barium magnesium rhodium hydride BaMg2RhH8 (P-3m1)
functional: r2SCAN+rVV10
unit cell volume (12 atoms): 130.4 Å³